Computed values

Q: What does DFT (HSE06) give for MnCuNaGeO<sub>4</sub> (No. 82) (start: HSE06)?
A: The band gap of the HSE06 run from which G0W0 starts is 1.68 eV.